Simulation summary

The Mg interstitial (Mg_{i}) in amorphous SiO2 (mean across sites) was studied in HSE06 (remark: this method failed its lab check; a learned potential made the glass; HSE06 spreads holes too much in silica), where its (2+/+) thermodynamic transition level above the valence band edge equals 4.23 eV, its (2+/+) thermodynamic transition level below the conduction band edge equals 3.26 eV, its (+/0) thermodynamic transition level above the valence band edge equals 4.76 eV and its (+/0) thermodynamic transition level below the conduction band edge equals 2.73 eV.
Within r2SCAN+rVV10 with HSE06 band edges, Sn (100) on HfO2 (101) (tetragonal zirconia type) is found to have a Schottky barrier to the conduction band of 2.04 eV.
A (210) slab of AgBF4 (Pnma) (F termination above F, F and AgBF, from the bulk band edges) was studied in HSE06, where its surface electron affinity (EA) equals 3.75 eV.
Within PBEsol+U, KLa2FeO6 (R-3) is found to have a maximum atom-resolved spin moment of 2.890 μ_B.
Within PET-OMat-S (machine-learned potential), MgAl3 (I4/mmm) (constrained to the VAl3 lattice) is found to have a frequency of the lowest Γ-point optical mode (negative values denote imaginary frequencies) of 226.0 cm⁻¹.
ordered Mg0.5Cd2.5As2 (Ibca) was studied in r2SCAN+rVV10, where its crystal density equals 5.86 g/cc, its signed distance to the hull of all other phases (positive above) equals 2 meV atom⁻¹ and its cohesive energy equals 2.33 eV per atom.
Within r2SCAN, Cs3Er(AsO4)2 (P-3m1) is found to have a m* of holes parallel to the (001) plane of 8.3 mₑ and a mh* along c of 3.9 mₑ.
Within r2SCAN, Pr2Ti2O5S2 (I4/mmm) (remark: 4f levels left out) is found to have an E_above_hull of 0.0 meV atom⁻¹ and a crystal density of 4.95 g/cc.
the cubic LaN (100)/cubic La2Sn2O7 (100) heterointerface was studied in r2SCAN+rVV10 with HSE06 band edges, where its valence-band offset (LaN minus La2Sn2O7) equals 2.15 eV and its conduction-band offset (LaN minus La2Sn2O7) equals -1.65 eV.
Mn(PO4)F (P21/c) was studied in r2SCAN+U, where its saturation magnetic polarisation Js equals 0.44 T.
Mo5CoPd3Pt (Pmm2) (constrained to the Cu5CoPd3Pt lattice) was studied in r2SCAN, where its net magnetization equals 0.12 μB per atom.
Within r2SCAN, YMgRh2 (P4/mmm) is found to have an Im ε_inter at ħω = 0.5 eV of 28, an Im ε_inter at ħω = 0.75 eV of 47, an Im ε_inter at ħω = 1 eV of 44, an Im ε_inter at ħω = 1.25 eV of 28, an Im ε_inter at ħω = 1.5 eV of 19 and an Im ε_inter at ħω = 2 eV of 13.
Within SevenNet-l3i5 (machine-learned potential), BaPbHgO2Br2 (Cm) is found to have a volume of 26.7 Å³ per atom.
Within r2SCAN with HSE06 band edges, an O-for-N substitution (O_{N}) in ordered In0.75Al0.25N (Cm) (2a site at (0.43, 0, 0.1)) (remark: further charges may be stable) is found to have a (+/0) thermodynamic transition level above the valence band edge of 1.40 eV and a (+/0) thermodynamic transition level below the conduction band edge of 0.01 eV.
Hf4MnPd3 (P4/mmm) was studied in r2SCAN (remark: metallic, and in good metals electrons carry most of the heat), where its B/G equals 3.74, its longitudinal sound velocity equals 4.15 km/s, its shear-wave speed cs equals 1.84 km/s, its Debye sound velocity vD equals 2.08 km/s, its Debye temperature (ΘD) equals 239 K and its lower limit of lattice thermal conductivity equals 0.65 W/(m K).
SrNi5Sb2 (Immm) was studied in r2SCAN, where its 3d-projected electron count per Ni site in the occupied bands equals 9.0, its centre of gravity of the occupied Ni 3d states with respect to the Fermi energy equals -1.63 eV, its 5s-projected electron count per Sb site in the occupied bands equals 1.7, its centre of gravity of the occupied Sb 5s states with respect to the Fermi energy equals -10.20 eV, its 5p-projected electron count per Sb site in the occupied bands equals 3.8 and its centre of gravity of the occupied Sb 5p states with respect to the Fermi energy equals -3.93 eV.